Simulation summary

RbCoSe2 (C2/c) / HSE06 / max. atomic spin moment ms: 2.329 Bohr magnetons
C10H24Cu2N4O8 (P-1), at 8 GPa / MVS (remark: not the ground state) / max. atomic spin moment ms: 0.002 Bohr magnetons
Au2RuBr6 (R-3) / PBEsol / max. atomic spin moment ms: 0.000 Bohr magnetons
NpCl3 (P63/m), +1.5% uniaxial strain along [0001] / r2SCAN / max. atomic spin moment ms: 3.963 Bohr magnetons / median of the energy distribution of optical transitions: 8.588 eV / energy difference ΔE with respect to the unstrained lattice: 0.752 meV per atom / stress along the uniaxial loading direction (positive for tension): 0.690 GPa
Cs2MoF6 (P-3m1) / r2SCAN / max. atomic spin moment ms: 1.270 Bohr magnetons
Mn2SnS4 (Cmmm) / r2SCAN+rVV10 / max. atomic spin moment ms: 4.424 Bohr magnetons
Nb2WCo5Ni4 (Pmm2) / r2SCAN (remark: doubtful) / max. atomic spin moment ms: 0.724 Bohr magnetons
Zr2PtSi2Ge, (100)-oriented film, about 8 Å thick (on the ordered crystal's own axes), with Ti for the outermost Ge / HSE06 / max. atomic spin moment ms: 1.164 Bohr magnetons
Na2CoS2 (Ibam) / HISS (remark: doubtful: it relaxed to a cell whose proportions differ from the given one's by over 8%) / max. atomic spin moment ms: 2.616 Bohr magnetons
(110) FrRbMnF6 surface (F-43m), 6.3 Å film / r2SCAN / max. atomic spin moment ms: 2.565 Bohr magnetons
HfZrVSe6 (R3) / HISS / max. atomic spin moment ms: 1.863 Bohr magnetons
La2ZnCrO6 (R-3) / MVS / max. atomic spin moment ms: 2.106 Bohr magnetons